Simulation summary

Within PET-OMat-S (machine-learned potential), CaCrRh2 (space group P4/mmm) is found to have a volume of the unit cell of 65.80 Å³ and a number of formula units Z of 1.